Simulation summary

Formula, Symmetry, Functional, "Tc (μ* = 0.10, no 4f moments) [K]", "Tc (μ* = 0.16, no 4f moments) [K]"
SmPdIn, P-62m, r2SCAN, 9.4, 6.6